## LiYTe₂ (P3̄m1, No. 164)
r²SCAN results
mass density: 5.02 g cm⁻³
E_hull (compound itself excluded from the hull): 22 meV atom⁻¹
E_coh per atom: 4.08 eV atom⁻¹

## h-lithium borohydride
GGA-PBE results
mass density: 0.64 g cm⁻³
E_hull (compound itself excluded from the hull): 29 meV atom⁻¹
E_coh per atom: 3.13 eV atom⁻¹
lab value: LiBH4 (Pnma): density = 0.666 g/cm³

## K2PtCl6-type rubidium hafnium chloride
r2SCAN+rVV10 results
mass density: 3.70 g cm⁻³
E_hull (compound itself excluded from the hull): -108 meV atom⁻¹
E_coh per atom: 4.16 eV atom⁻¹

## NiGaGe (Cmce, No. 64), without spin polarization
r²SCAN results
mass density: 7.73 g cm⁻³
E_coh per atom: 4.03 eV atom⁻¹
electronic DOS g(E_F): 0.307 per eV per atom

## LiOH·H2O (Pmn21)
optB86b-vdW results
mass density: 1.59 g cm⁻³
E_hull (compound itself excluded from the hull): 43 meV atom⁻¹
lab value: LiOH(H2O) (monoclinic, C2/m): density = 1.51 g/cm³

## alpha-Na3PO4 (P-421c)
r²SCAN results
mass density: 2.79 g cm⁻³
E_hull (compound itself excluded from the hull): -149 meV atom⁻¹
E_coh per atom: 4.62 eV atom⁻¹
lab value: cohesive energy = 3550.7 kJ/mol (enthalpy of atomisation at 298 K)

## Mn₂VSbO₆ (R3̄, No. 148)
r2SCAN+U results
mass density: 5.32 g cm⁻³

## thionyl chloride (P2₁/c, No. 14)
r2SCAN+D4 results
mass density: 2.07 g cm⁻³
E_hull (compound itself excluded from the hull): -42 meV atom⁻¹

## Bi₂U₂Ta₂O₁₃ (P1, No. 1)
r²SCAN results
mass density: 10.25 g cm⁻³
E_hull (compound itself excluded from the hull): 118 meV atom⁻¹
E_coh per atom: 6.31 eV atom⁻¹

## chalcopyrite AgFeSe2 (I-42d)
r2SCAN+rVV10 results
mass density: 5.66 g cm⁻³
E_coh per atom: 3.66 eV atom⁻¹

## SrLuScO₄ (Cmc2₁, No. 36)
r²SCAN results
mass density: 6.62 g cm⁻³
E_hull (compound itself excluded from the hull): 39 meV atom⁻¹
E_coh per atom: 6.68 eV atom⁻¹

## Sr₂NiCoO₆ (I4/mmm, No. 139)
r2SCAN+U results
mass density: 5.77 g cm⁻³
E_hull (compound itself excluded from the hull): 105 meV atom⁻¹
electronic DOS g(E_F): 0.37 per eV per atom

## Cs₂NaYBi₂ (Ibam, No. 72)
GGA-PBE results
mass density: 4.89 g cm⁻³
E_hull (compound itself excluded from the hull): -59 meV atom⁻¹
E_coh per atom: 2.57 eV atom⁻¹

## NbRuPd2 (P4/mmm)
r²SCAN results
mass density: 11.24 g cm⁻³
E_coh per atom: 5.59 eV atom⁻¹
electronic DOS g(E_F): 0.66 per eV per atom

## hexagonal Cs₂NaFeF₆ (R3̄m, No. 166)
r²SCAN results
mass density: 4.44 g cm⁻³
E_hull (compound itself excluded from the hull): -34 meV atom⁻¹
E_coh per atom: 4.18 eV atom⁻¹

## LiTiIr₂ (P4/mmm, No. 123)
r²SCAN results
mass density: 13.52 g cm⁻³
E_coh per atom: 5.70 eV atom⁻¹
electronic DOS g(E_F): 0.384 per eV per atom

## B2 NdTl
r²SCAN results
mass density: 9.86 g cm⁻³
E_hull (compound itself excluded from the hull): -17 meV atom⁻¹
electronic DOS g(E_F): 0.61 per eV per atom

## CsNa2Sb (Fm-3m)
GGA-PBE results
mass density: 3.70 g cm⁻³
E_hull (compound itself excluded from the hull): 53 meV atom⁻¹
E_coh per atom: 1.76 eV atom⁻¹

## zirconium dichloride (P6₃/mmc, No. 194)
GGA-PBE results
mass density: 3.53 g cm⁻³
E_hull (compound itself excluded from the hull): -62 meV atom⁻¹
E_coh per atom: 4.73 eV atom⁻¹

## RbBrCl (I4/mmm)
r2SCAN+rVV10 results
mass density: 3.15 g cm⁻³
E_hull (compound itself excluded from the hull): 8 meV atom⁻¹
E_coh per atom: 2.74 eV atom⁻¹

## Mg₃Fe₂H₁₄ (P4̄m2, No. 115)
r²SCAN results
mass density: 2.52 g cm⁻³
E_hull (compound itself excluded from the hull): 66 meV atom⁻¹
E_coh per atom: 2.64 eV atom⁻¹

## KFe₂S₃ (Cmcm, No. 63)
GGA-PBE results
mass density: 3.01 g cm⁻³
E_hull (compound itself excluded from the hull): -15 meV atom⁻¹
E_coh per atom: 4.07 eV atom⁻¹
lab value: density = 3.1 g/cm³ (rasvumite)

## Li₂Cd₂W₂O₉ (P3̄c1, No. 165)
r²SCAN results
mass density: 7.04 g cm⁻³
E_hull (compound itself excluded from the hull): 50 meV atom⁻¹
E_coh per atom: 5.20 eV atom⁻¹

## Ta₃CN (Cmcm, No. 63)
r2SCAN+rVV10 results
mass density: 15.55 g cm⁻³
E_hull (compound itself excluded from the hull): 278 meV atom⁻¹
E_coh per atom: 8.23 eV atom⁻¹
electronic DOS g(E_F): 0.34 per eV per atom

## Ta4MnFeB4 (P4/mnc)
r²SCAN results
mass density: 13.03 g cm⁻³
E_coh per atom: 7.16 eV atom⁻¹
electronic DOS g(E_F): 0.326 per eV per atom

## cubic K2SnBr6 (Fm-3m)
rev-vdW-DF2 results
mass density: 3.83 g cm⁻³
E_hull (compound itself excluded from the hull): 18 meV atom⁻¹
lab value: K2SnBr6 (phase not stated): density = 3.783 g/cm³

## scandium aluminate (R3c, No. 161)
r²SCAN results
mass density: 4.08 g cm⁻³
E_hull (compound itself excluded from the hull): 54 meV atom⁻¹
E_coh per atom: 6.76 eV atom⁻¹
lab value: ScAlO3 (perovskite, Pnma): density = 4.28 g/cm³

## Cu₂MnTe₂ (C2/c, No. 15)
r2SCAN+rVV10 results
mass density: 6.28 g cm⁻³
E_hull (compound itself excluded from the hull): 25 meV atom⁻¹
E_coh per atom: 3.58 eV atom⁻¹

## Mn₂SbO₆ (P4₂/mnm, No. 136)
GGA-PBE results
mass density: 5.65 g cm⁻³
E_hull (compound itself excluded from the hull): 16 meV atom⁻¹
E_coh per atom: 4.79 eV atom⁻¹
electronic DOS g(E_F): 0.23 per eV per atom

## Na₉Li₁₆Lu₆Ir₅ (P4/mmm, No. 123)
r²SCAN results
mass density: 4.49 g cm⁻³
E_hull (compound itself excluded from the hull): 29 meV atom⁻¹
E_coh per atom: 2.96 eV atom⁻¹
electronic DOS g(E_F): 0.44 per eV per atom

## CsLiO (P2₁/c, No. 14)
r2SCAN+rVV10 results
mass density: 4.54 g cm⁻³
E_coh per atom: 3.33 eV atom⁻¹

## iron(III) bromide (P1, No. 1)
GGA-PBE results
mass density: 3.11 g cm⁻³
E_hull (compound itself excluded from the hull): 28 meV atom⁻¹
E_coh per atom: 2.72 eV atom⁻¹
lab value: FeBr3 (R-3): cohesive energy = 2.64 eV per atom (heats of formation); FeBr3 (hexagonal, R-3): density = 4.5 g/cm³